CsCl-type MgY by DFT-LDA (remark: without LO-TO splitting) → highest Γ-point phonon frequency 234 cm⁻¹
Ta2W5 (space group R-3m) by r2SCAN meta-GGA (remark: without LO-TO splitting) → highest Γ-point phonon frequency 206 cm⁻¹
R-31 (CH$_2$ClF) (space group #4) by rVV10 (remark: without LO-TO splitting) → highest Γ-point phonon frequency 3125 cm⁻¹
CaO$_2$Sr (space group #166) by DFT (PBEsol) (remark: without LO-TO splitting) → highest Γ-point phonon frequency 447 cm⁻¹
In$_4$LaNi (space group #63) by r2SCAN meta-GGA (remark: without LO-TO splitting) → highest Γ-point phonon frequency 216 cm⁻¹
C$_2$MnW (space group #194) by DFT-LDA (remark: without LO-TO splitting) → highest Γ-point phonon frequency 773 cm⁻¹
Ba$_6$Cd$_2$In$_3$Na (space group #71), (010)-plane biaxial strain: +2%, cell clamped out of plane by PET-OMAD-S (machine-learned potential) (remark: without LO-TO splitting) → highest Γ-point phonon frequency 112 cm⁻¹
Li5Zn4 (space group P-3m1) by DFT (PBEsol) (remark: without LO-TO splitting) → highest Γ-point phonon frequency 408 cm⁻¹
C$_2$NbTi (space group #187) by DFT (PBEsol) (remark: without LO-TO splitting) → highest Γ-point phonon frequency 666 cm⁻¹
InNY$_3$ (space group #221), (001) plane strained biaxially by +2.25% by BEEF-vdW (remark: without LO-TO splitting) → highest Γ-point phonon frequency 407 cm⁻¹
Al$_2$AsP (space group #12) by r2SCAN meta-GGA (remark: without LO-TO splitting) → highest Γ-point phonon frequency 460 cm⁻¹
Br$_3$Cl$_2$NbRb$_2$Se (space group #42) by r2SCAN meta-GGA (remark: without LO-TO splitting) → highest Γ-point phonon frequency 342 cm⁻¹
HfK$_2$Na$_2$Te$_4$ (space group #21) by PET-OMat-S (machine-learned potential) (remark: without LO-TO splitting) → highest Γ-point phonon frequency 212 cm⁻¹
Al$_6$CaNi$_2$Pd$_2$ (space group #38) by DFT (PBEsol) (remark: without LO-TO splitting) → highest Γ-point phonon frequency 345 cm⁻¹
BaBO3 (space group P1), at 4.5 GPa by DFT (PBEsol) (remark: without LO-TO splitting) → highest Γ-point phonon frequency 1411 cm⁻¹
As$_2$Ba$_2$Mg (space group #36) by PET-OMat-S (machine-learned potential) (remark: without LO-TO splitting) → highest Γ-point phonon frequency 238 cm⁻¹
K$_2$O$_3$Pb$_2$ (space group #199) by r2SCAN meta-GGA (remark: without LO-TO splitting) → highest Γ-point phonon frequency 571 cm⁻¹
HgSeTe$_2$Zn$_2$ (space group #44), uniaxial strain ε = -0.5% along [010] by r2SCAN meta-GGA (remark: without LO-TO splitting) → highest Γ-point phonon frequency 194 cm⁻¹
D022 Ni$_3$V (space group #139), strained +3.38% in shear between [100] and [001] by PET-OMat-S (machine-learned potential) (remark: without LO-TO splitting) → highest Γ-point phonon frequency 270 cm⁻¹
Hg2Pb4SeTe5 (space group P3m1) by r2SCAN meta-GGA (remark: without LO-TO splitting) → highest Γ-point phonon frequency 138 cm⁻¹
CoNbSn half-Heusler by r2SCAN meta-GGA (remark: without LO-TO splitting) → highest Γ-point phonon frequency 254 cm⁻¹
CuK$_3$S$_2$ (space group #167) by r²SCAN+rVV10 (remark: without LO-TO splitting) → highest Γ-point phonon frequency 418 cm⁻¹
Br$_6$PRb (space group #12), (001)-plane biaxial strain: +3%, cell clamped out of plane by r2SCAN meta-GGA (remark: without LO-TO splitting) → highest Γ-point phonon frequency 346 cm⁻¹
Ge$_4$Se$_3$SnTe$_2$ (space group #160) by DFT (PBEsol) (remark: without LO-TO splitting) → highest Γ-point phonon frequency 181 cm⁻¹